Ba2SrTi3O9 in Amm2 / MACE-MPA-0+D3(BJ) (machine-learned potential) / unit cell volume 381.8 Å³ / number of formula units Z 2
Sb2STe2 in R3m / PET-OMAD-S+D3(BJ) (machine-learned potential) / unit-cell volume (hexagonal axes) 404.5 Å³ / number of atoms in the cell 15